Calculated properties

B20 TcSi was studied in r2SCAN, where its hull distance equals 0.0 meV/atom, its cohesive energy Ec equals 5.99 eV atom⁻¹, its DOS at the Fermi level equals 0.68 per eV per atom, its bare Sommerfeld coefficient equals 3.22 mJ/(mol K²) and its mass density equals 7.84 g/cm^3. In experiments on it, the density is 7.848 g/cm³ (X-ray).
Hf2NbC3 (P-3m1) was studied in PBEsol+DMFT, where its electronic specific heat coefficient equals 3.882 mJ/(mol K²).
ZrNi2Ge (P63/mmc) (+2.4% biaxial strain in the (0001) plane) was studied in PBEsol+DMFT, where its electronic specific heat coefficient equals 9.200 mJ/(mol K²).
EuI2 (Pnma, No. 62) was studied in r2SCAN+rVV10, where its vib. entropy (50 K) equals 37.2 J/(mol K), its vib. entropy (100 K) equals 79.2 J/(mol K), its vib. entropy (200 K) equals 128.1 J/(mol K), its vib. entropy (298 K) equals 157.5 J/(mol K), its vib. entropy (600 K) equals 209.4 J/(mol K) and its vib. entropy (1000 K) equals 247.5 J/(mol K).
Within r2SCAN, CaAl2S4 (I422, No. 97) is found to have a frequency of the lowest Γ-point optical mode (negative values denote imaginary frequencies) of 74.53 1/cm, a mean linear expansion coefficient α at 300 K of 16.27 ppm/°C, a linear thermal expansion coefficient perpendicular to the c axis at 300 K of 20.68 ppm/°C, a linear expansion coefficient α∥c at 300 K of 7.467 ppm/°C, a Gruneisen gamma at 300 K of 1.255 and an isobaric heat capacity Cp at T = 300 K of 153.09 J/(mol K).
Within r2SCAN, Y2Ir3PtGe4 (P-4m2, No. 115) is found to have a hull distance of 34 meV/atom, a cohesive energy Ec of 5.93 eV atom⁻¹, a DOS at the Fermi level of 0.34 per eV per atom, a bare Sommerfeld coefficient of 8.0 mJ/(mol K²), a mass density of 11.55 g/cm^3 and a heat of formation with spin-orbit effects included of -0.831 eV atom⁻¹.
La3ScSb5 (P63/mcm, No. 193) was studied in r2SCAN+rVV10, where its hull distance equals 0.0 meV/atom, its cohesive energy Ec equals 4.71 eV atom⁻¹, its DOS at the Fermi level equals 0.27 per eV per atom, its bare Sommerfeld coefficient equals 5.67 mJ/(mol K²), its mass density equals 6.94 g/cm^3 and its heat of formation with spin-orbit effects included equals -1.285 eV atom⁻¹.
Within PBEsol+DMFT, ZrTiVS6 (Cm, No. 8) is found to have an electronic specific heat coefficient of 30.897 mJ/(mol K²).
Within r2SCAN, Ti3Ni2Pt2As4 (Pm, No. 6) is found to have a hull distance of 67 meV/atom, a cohesive energy Ec of 4.95 eV atom⁻¹, a DOS at the Fermi level of 0.26 per eV per atom, a bare Sommerfeld coefficient of 6.7 mJ/(mol K²), a mass density of 9.18 g/cm^3 and a heat of formation with spin-orbit effects included of -0.744 eV atom⁻¹.
Within r2SCAN, AlB2-type CrB2 is found to have a mass-specific heat capacity at 300 K of 0.652 J/(g K) and an electronic specific heat Cel of 0.6 J/(mol K).
Within PBEsol+DMFT, the WCrB2 (100) surface (I41md, No. 109) (4.5 Å film) is found to have an electronic specific heat coefficient of 17.460 mJ/(mol K²).
ScMgZnSn (Pmmm, No. 47) was studied in r2SCAN, where its hull distance equals 29 meV/atom, its cohesive energy Ec equals 3.03 eV atom⁻¹, its DOS at the Fermi level equals 0.31 per eV per atom, its bare Sommerfeld coefficient equals 2.92 mJ/(mol K²), its mass density equals 5.30 g/cm^3 and its heat of formation with spin-orbit effects included equals -0.408 eV atom⁻¹.
Mn3Pd12Bi (P4/mmm, No. 123) was studied in r2SCAN, where its hull distance equals 4 meV/atom, its cohesive energy Ec equals 4.16 eV atom⁻¹, its DOS at the Fermi level equals 0.60 per eV per atom, its bare Sommerfeld coefficient equals 22.6 mJ/(mol K²), its mass density equals 11.09 g/cm^3 and its heat of formation with spin-orbit effects included equals -0.316 eV atom⁻¹.
Within r2SCAN, harmonic, Cs2Nd2(SeO3)(TeO3)I4 (Pm, No. 6) is found to have a r2SCAN ratio of the top to the bottom of the first phonon gap (1 if gapless) of 1.05, a vibrational zero-point energy at the r²SCAN level of 40.8 meV/atom and a r2SCAN phonon entropy Sph(298 K) of 638 J/(mol K).
the RuIrO4 (010) surface (Cmmm, No. 65) (6.3 Å film) was studied in PBEsol+DMFT, where its electronic specific heat coefficient equals 14.454 mJ/(mol K²).
Ru (Fmm2, No. 42) was studied in r2SCAN, where its hull distance equals 116 meV/atom, its cohesive energy Ec equals 6.18 eV atom⁻¹, its DOS at the Fermi level equals 0.73 per eV per atom, its bare Sommerfeld coefficient equals 1.72 mJ/(mol K²) and its mass density equals 12.3 g/cm^3. When Ru (P63/mmc) is measured, the Sommerfeld coefficient is 2.97 mJ/(mol K²). When Ru (hcp, P63/mmc) is measured, the cohesive energy is 6.615 eV per atom (0 K) and the density is 12.3 g/cm³ (293 K).
Within r2SCAN, Ni2PdGe (P4/mmm, No. 123) is found to have a hull distance of 113 meV/atom, a cohesive energy Ec of 4.54 eV atom⁻¹, a DOS at the Fermi level of 0.45 per eV per atom, a bare Sommerfeld coefficient of 4.20 mJ/(mol K²) and a mass density of 9.98 g/cm^3.
Nb2Pt9Ag (P4/mmm, No. 123) was studied in r2SCAN, where its hull distance equals 4 meV/atom, its cohesive energy Ec equals 6.09 eV atom⁻¹, its DOS at the Fermi level equals 0.43 per eV per atom, its bare Sommerfeld coefficient equals 12.2 mJ/(mol K²), its mass density equals 18.1 g/cm^3 and its heat of formation with spin-orbit effects included equals -0.501 eV atom⁻¹.
Sc4IrNi2Zn (R-3m, No. 166) (-1.5% uniaxial strain along [1-100]) was studied in PBEsol+DMFT, where its electronic specific heat coefficient equals 14.096 mJ/(mol K²).
Ba2Pt6AlAs (R-3m, No. 166) was studied in r2SCAN, where its hull distance equals 72 meV/atom, its cohesive energy Ec equals 5.30 eV atom⁻¹, its DOS at the Fermi level equals 0.32 per eV per atom, its bare Sommerfeld coefficient equals 7.7 mJ/(mol K²), its mass density equals 11.76 g/cm^3 and its heat of formation with spin-orbit effects included equals -0.785 eV atom⁻¹.
Within r2SCAN, Ru2Rh5Pt2 (P-1) is found to have a hull distance of 24 meV/atom, a cohesive energy Ec of 5.70 eV atom⁻¹, a DOS at the Fermi level of 1.12 per eV per atom, a bare Sommerfeld coefficient of 23.85 mJ/(mol K²), a mass density of 14.59 g/cm^3 and a heat of formation with spin-orbit effects included of -0.014 eV atom⁻¹.
Within r2SCAN, Sc4NbZn5 (P4/mmm) is found to have a hull distance of 56 meV/atom, a cohesive energy Ec of 3.30 eV atom⁻¹, a DOS at the Fermi level of 0.66 per eV per atom, a bare Sommerfeld coefficient of 15.5 mJ/(mol K²) and a mass density of 5.59 g/cm^3.
Within r2SCAN+rVV10, CsHgPo (Immm, No. 71) is found to have a hull distance of 0.0 meV/atom, a cohesive energy Ec of 1.99 eV atom⁻¹, a DOS at the Fermi level of 0.018 per eV per atom, a bare Sommerfeld coefficient of 0.12 mJ/(mol K²), a mass density of 7.16 g/cm^3 and a heat of formation with spin-orbit effects included of -0.658 eV atom⁻¹.
diamond cubic Si (Fd-3m) was studied in r2SCAN, where its CV at 50 K equals 2.1 J/(mol K), its CV at 100 K equals 7.2 J/(mol K), its CV at 200 K equals 15.6 J/(mol K), its CV at 298 K equals 19.7 J/(mol K), its CV at 600 K equals 23.4 J/(mol K) and its CV at 1000 K equals 24.4 J/(mol K). As measured, Si (Fd-3m) has a heat capacity of 20 J/(mol K) (cubic, single crystal).
ordered VHfS2.5Se1.5 (Pm, No. 6) was studied in PBEsol+DMFT, where its electronic specific heat coefficient equals 22.002 mJ/(mol K²).
Within r2SCAN, Cu3Se2 (P-421m, No. 113) is found to have a hull distance of 0.0 meV/atom, a cohesive energy Ec of 3.54 eV atom⁻¹, a DOS at the Fermi level of 0.77 per eV per atom, a bare Sommerfeld coefficient of 9.10 mJ/(mol K²) and a mass density of 6.68 g/cm^3. Measurements on it find a density of 6.604 g/cm³ (umangite, X-ray density).
Ca8Rh (Fm-3m) was studied in r2SCAN, where its hull distance equals 8 meV/atom, its cohesive energy Ec equals 2.59 eV atom⁻¹, its DOS at the Fermi level equals 0.86 per eV per atom, its bare Sommerfeld coefficient equals 18.18 mJ/(mol K²) and its mass density equals 2.00 g/cm^3.
Within r2SCAN+rVV10, Ba6RhSb2 (P-62m, No. 189) is found to have a hull distance of 77 meV/atom, a cohesive energy Ec of 3.52 eV atom⁻¹, a DOS at the Fermi level of 0.80 per eV per atom, a bare Sommerfeld coefficient of 16.92 mJ/(mol K²), a mass density of 5.63 g/cm^3 and a heat of formation with spin-orbit effects included of -0.767 eV atom⁻¹.
Ce4RhBr5 (C2/m, No. 12) was studied in r2SCAN+U, where its hull distance equals 29 meV/atom, its DOS at the Fermi level equals 0.31 per eV per atom, its bare Sommerfeld coefficient equals 7.4 mJ/(mol K²) and its mass density equals 5.48 g/cm^3.
Within r2SCAN, Na4MnIn3Se8 (R-3m, No. 166) is found to have a hull distance of 13 meV/atom, a cohesive energy Ec of 3.18 eV atom⁻¹, a DOS at the Fermi level of 0.13 per eV per atom, a bare Sommerfeld coefficient of 5.1 mJ/(mol K²) and a mass density of 4.96 g/cm^3.
Within r2SCAN, MgMo2O7 (P21/c, No. 14) is found to have a vib. entropy (50 K) of 23 J/(mol K), a vib. entropy (100 K) of 67 J/(mol K), a vib. entropy (200 K) of 149 J/(mol K), a vib. entropy (298 K) of 216 J/(mol K), a vib. entropy (600 K) of 359 J/(mol K) and a vib. entropy (1000 K) of 478 J/(mol K).
Within PBEsol+DMFT, NbSnSSe3 (P3m1, No. 156) is found to have an electronic specific heat coefficient of 9.486 mJ/(mol K²).